At the r²SCAN level, TaMo5N6 (space group P3m1) shows a conventional cell volume (Z = 1) of 144.8 Å³.

At the PET-OMAD-S (machine-learned potential) level, cubic ZrCdZn<sub>2</sub> (space group F-43m) shows a volume of the conventional unit cell of 277.9 Å³ and a number of atoms in the cell of 16.

According to r²SCAN, hexagonal Sc<sub>2</sub>O<sub>2</sub>Se (space group P6<sub>3</sub>/mmc) has a conventional cell volume (Z = 2) of 143.0 Å³.

At the HSE06 level, monoclinic iron thiophosphate (FePS<sub>3</sub>) (space group C2/m) shows a cell volume (Z = 4) of 448.6 Å³ and a volume per atom of 22.43 Å³.

At the r²SCAN level, Na2H2Cl3F (space group Pm) shows a cell volume V of 148.2 Å³ and a number of formula units Z of 1.

According to GFN1-xTB (tight binding), hexagonal niobium(IV) selenide (NbSe<sub>2</sub>) (space group P6<sub>3</sub>mc) has a volume of the conventional unit cell of 104.1 Å³, a number of formula units Z of 2 and a volume per atom of 17.35 Å³.

According to r2SCAN+U, triclinic Ni<sub>7</sub>Ti<sub>9</sub>O<sub>24</sub> (space group P1) has a cell volume V (40 atoms) of 408.4 Å³.

At the PET-OMat-S (machine-learned potential) level, monoclinic WMoN<sub>2</sub> (space group Cm) shows a unit cell volume of 242.8 Å³ and a number of formula units Z of 6.